Simulation summary

At the r2SCAN+rVV10 level, glassy TaAlBaOx (Ta:Al:Ba = 71:18:11) (remark: a learned potential made the glass) shows a Cahill-Pohl minimum thermal conductivity at 300 K of 0.76 W/(m K), a Cahill-Pohl minimum thermal conductivity at high temperature of 0.81 W/(m K), a longitudinal speed of sound of 4.08 km/s and a transverse speed of sound of 2.24 km/s.

According to r2SCAN+rVV10, glassy Si-Zr-O-N (cation ratio Si:Zr = 75:25, N/(N+O) = 0.56) (remark: a learned potential made the glass) has a Cahill-Pohl minimum thermal conductivity at 300 K of 1.3 W/(m K), a Cahill-Pohl minimum thermal conductivity at high temperature of 1.6 W/(m K), a longitudinal speed of sound of 7.27 km/s and a transverse speed of sound of 4.10 km/s.

According to r2SCAN+rVV10, glassy CH (1.738 g/cm3) (remark: a learned potential made the glass) has a Cahill-Pohl minimum thermal conductivity at 300 K of 1.9 W/(m K), a Cahill-Pohl minimum thermal conductivity at high temperature of 3.0 W/(m K), a longitudinal speed of sound of 9.05 km/s and a transverse speed of sound of 4.74 km/s.

At the r2SCAN+rVV10 level, glassy PbBiBaTeOx (Pb:Bi:Ba:Te = 50:20:10:20) (remark: a learned potential made the glass) shows a Cahill-Pohl minimum thermal conductivity at 300 K of 0.35 W/(m K), a Cahill-Pohl minimum thermal conductivity at high temperature of 0.36 W/(m K), a longitudinal speed of sound of 2.27 km/s and a transverse speed of sound of 1.24 km/s.

According to r2SCAN+rVV10, glassy In–Se–S (16 at.% In, 73 at.% Se and 11 at.% S) (remark: a learned potential made the glass; its conductivities tend to be high) has a Cahill-Pohl minimum thermal conductivity at 300 K of 0.28 W/(m K), a Cahill-Pohl minimum thermal conductivity at high temperature of 0.29 W/(m K), a longitudinal speed of sound of 2.33 km/s and a transverse speed of sound of 1.26 km/s.

According to r2SCAN+rVV10, amorphous Ge20Te74Se6 (remark: a learned potential made the glass; its conductivities tend to be high) has a Cahill-Pohl minimum thermal conductivity at 300 K of 0.22 W/(m K), a Cahill-Pohl minimum thermal conductivity at high temperature of 0.23 W/(m K), a longitudinal speed of sound of 2.12 km/s and a transverse speed of sound of 1.14 km/s.

According to r2SCAN+rVV10, glassy Ga–Ge–Se–S (20 at.% Ga, 16 at.% Ge, 14 at.% Se and 50 at.% S) (remark: a learned potential made the glass; its conductivities tend to be high) has a Cahill-Pohl minimum thermal conductivity at 300 K of 0.42 W/(m K), a Cahill-Pohl minimum thermal conductivity at high temperature of 0.43 W/(m K), a longitudinal speed of sound of 3.16 km/s and a transverse speed of sound of 1.78 km/s.

At the r2SCAN+rVV10 level, glassy AlSiCaOx (Al:Si:Ca = 56:23:21) (remark: a learned potential made the glass) shows a Cahill-Pohl minimum thermal conductivity at 300 K of 1.2 W/(m K), a Cahill-Pohl minimum thermal conductivity at high temperature of 1.4 W/(m K), a longitudinal speed of sound of 6.54 km/s and a transverse speed of sound of 3.63 km/s.

According to r2SCAN+rVV10, glassy LaZrOx (La:Zr = 66:34) (remark: a learned potential made the glass) has a Cahill-Pohl minimum thermal conductivity at 300 K of 0.80 W/(m K), a Cahill-Pohl minimum thermal conductivity at high temperature of 0.87 W/(m K), a longitudinal speed of sound of 4.85 km/s and a transverse speed of sound of 2.46 km/s.

According to r2SCAN+rVV10, glassy Ge–Si–Se–S (19 at.% Ge, 28 at.% Si, 40 at.% Se and 13 at.% S) (remark: a learned potential made the glass; its conductivities tend to be high) has a Cahill-Pohl minimum thermal conductivity at 300 K of 0.39 W/(m K), a Cahill-Pohl minimum thermal conductivity at high temperature of 0.40 W/(m K), a longitudinal speed of sound of 3.06 km/s and a transverse speed of sound of 1.75 km/s.

At the r2SCAN+rVV10 level, glassy hafnium titanium oxide (Hf0.75Ti0.25O2) (remark: a learned potential made the glass) shows a Cahill-Pohl minimum thermal conductivity at 300 K of 0.96 W/(m K), a Cahill-Pohl minimum thermal conductivity at high temperature of 1.1 W/(m K), a longitudinal speed of sound of 4.96 km/s and a transverse speed of sound of 2.59 km/s.

According to r2SCAN+rVV10, glassy TaZrLaOx (Ta:Zr:La = 43:35:22) (remark: a learned potential made the glass) has a Cahill-Pohl minimum thermal conductivity at 300 K of 0.85 W/(m K), a Cahill-Pohl minimum thermal conductivity at high temperature of 0.94 W/(m K), a longitudinal speed of sound of 4.69 km/s and a transverse speed of sound of 2.40 km/s.

According to r2SCAN+rVV10, amorphous Hf46Al30Si24 oxide (remark: a learned potential made the glass) has a Cahill-Pohl minimum thermal conductivity at 300 K of 1.0 W/(m K), a Cahill-Pohl minimum thermal conductivity at high temperature of 1.2 W/(m K), a longitudinal speed of sound of 5.28 km/s and a transverse speed of sound of 2.86 km/s.

At the r2SCAN+rVV10 level, glassy AlSrHfOx (Al:Sr:Hf = 45:33:22) (remark: a learned potential made the glass) shows a Cahill-Pohl minimum thermal conductivity at 300 K of 0.90 W/(m K), a Cahill-Pohl minimum thermal conductivity at high temperature of 1.0 W/(m K), a longitudinal speed of sound of 5.04 km/s and a transverse speed of sound of 2.71 km/s.